tetragonal InNi2Pr2 (P4/mbm); r²SCAN; superconducting Tc at mu* = 0.10 in the absence of 4f moments 1.6 K; superconducting Tc at mu* = 0.16 in the absence of 4f moments 0.54 K
hexagonal PtDyAs (P63/mmc); r²SCAN; superconducting Tc at mu* = 0.10 in the absence of 4f moments 0.00 K; superconducting Tc at mu* = 0.16 in the absence of 4f moments 0.00 K